Crystal  Space group  Theory  M_tot per f.u. [μB]
orthorhombic Br₂NRe  #44  vdW-DF-cx  0.00